First-principles data

| Crystal | Symmetry | Method | Result |
|---|---|---|---|
| Co4Al13Si4 | F-43m | GGA-PBE | unit cell volume 1247 Å³; number of atoms in the cell 84; volume per atom 14.85 Å³ |
| Nb3Te4 | P63/m | vdW-DF | volume of the unit cell (14 atoms) 391.7 Å³; volume per atom 27.98 Å³ |
| LaUIr2Si6 | P4mm | GGA-PBE | cell volume (Z = 1) 176.6 Å³ |
| MnNiGe₄ | P4/mmm | GGA-PBEsol | unit cell volume (6 atoms) 88.19 Å³ |
| Lu₂GaSbO₇ | Imma | r²SCAN | cell volume 513.9 Å³; number of formula units Z 4 |
| CsKNa2Mg4Bi4 | I4mm | r²SCAN | unit-cell volume 823.7 Å³; number of formula units Z 2 |
| In₅AlAs₂Sb₄ | P3m1 | GGA-PBEsol | volume of the unit cell 383.9 Å³; number of formula units Z 1; volume per atom 31.99 Å³ |
| Bi₄As₂Se₃S | Cm | SevenNet-l3i5 (machine-learned potential) | unit cell volume 584.3 Å³; number of atoms in the cell 20 |
| TlAlF4 | I4/mcm | PET-OMat-S (machine-learned potential) | volume of the conventional unit cell 349.8 Å³; number of atoms in the cell 24; volume per atom 14.58 Å³ |
| Ti₂Co₃NiAl₁₀ | Amm2 | MACE-MPA-0 (machine-learned potential) | unit-cell volume 441.2 Å³; number of atoms in the cell 32; volume per atom 13.79 Å³ |
| ordered AlP₀.₅Sb₀.₅ | R3m | GGA-PBEsol | unit cell volume (hexagonal axes, 12 atoms) 294.1 Å³ |
| HfPtPd2 | P4/mmm | HSE12s | unit cell volume 63.20 Å³; number of formula units Z 1; volume per atom 15.80 Å³ |
| Ti₆NbAlC₄ | P6̄m2 | GGA-PBEsol | conventional cell volume (12 atoms) 150.5 Å³; volume per atom 12.54 Å³ |
| Ti₂Cu | I4/mmm | PET-OMat-S (machine-learned potential) | cell volume V 92.38 Å³; number of formula units Z 2; volume per atom 15.40 Å³ |
| Ta₅VPtSb | Pmm2 | GGA-PBEsol | unit cell volume 136.0 Å³; number of formula units Z 1 |
| UAsTe | P4/nmm | GGA-PBEsol | cell volume (6 atoms) 143.2 Å³ |
| L12 LuPd₃ | - | r2SCAN+rVV10 | volume of the conventional unit cell (Z = 1) 65.40 Å³; volume per atom 16.35 Å³ |
| Ba2PtO2F2 | I4/mmm | GGA-PBEsol | unit-cell volume (14 atoms) 237.0 Å³ |
| YGa₃ | Pm3̄m | GGA-PBEsol | conventional cell volume (Z = 1) 74.52 Å³; volume per atom 18.63 Å³ |
| SnCdSe₂ | P6̄m2 | rev-vdW-DF2 | conventional cell volume 266.9 Å³; number of formula units Z 2 |
| AlB3N2P2 | Amm2 | PET-MAD-S 1.6 (machine-learned potential) | cell volume 161.6 Å³; number of formula units Z 2 |
| Ga4As3N | P-43m | r²SCAN | volume of the unit cell 155.2 Å³; number of formula units Z 1 |
| Hf₂FeCoNi₂GaAl | Pmm2 | SevenNet-0 (machine-learned potential) | unit-cell volume 110.5 Å³; number of atoms in the cell 8 |
| Sc2C | P-3m1 | GGA-PBEsol | volume of the conventional unit cell (Z = 1) 52.52 Å³; volume per atom 17.51 Å³ |
| Hf₂Ni₂Sn | P4₂/mnm | r²SCAN | conventional cell volume (20 atoms) 332.2 Å³; volume per atom 16.61 Å³ |
| zinc-blende Si₀.₅Sn₀.₅ | - | GGA-PBEsol | unit cell volume (8 atoms) 215.5 Å³; volume per atom 26.94 Å³ |
| In3GaSb4 | R-3m | HSE06 | unit-cell volume (hexagonal axes) 644.8 Å³; number of formula units Z 3 |
| Be₅Co | F4̄3m | LDA | cell volume V 184.3 Å³; number of formula units Z 4 |
| KAgC₂ | P4/mmm | GGA-PBEsol | conventional cell volume 92.59 Å³; number of atoms in the cell 4 |
| CrO2H | Pnnm | GGA-PBE | unit-cell volume 62.24 Å³; number of atoms in the cell 8 |
| ZrBr₄ | P2/c | PET-MAD-S 1.6+D3(BJ) (machine-learned potential) | unit cell volume (Z = 2) 320.7 Å³ |
| Mo2Si3C5 | R3m | r2SCAN+SOC | unit cell volume (hexagonal axes) 338.4 Å³; number of atoms in the cell 30 |